Simulation summary

FePt (100)/tetragonal HfO2 (001) junction | r2SCAN+rVV10 (remark: this method failed a lab check: work of separation) | work of separation per unit area 1.55 J/m^2
P63mc BeO(11-20) on F-43m YPtSb(110) | r2SCAN+rVV10 | work of separation per unit area 0.640 J/m^2 | shortest interfacial contact distance 2.54 angstrom | interface dipole -0.332 eV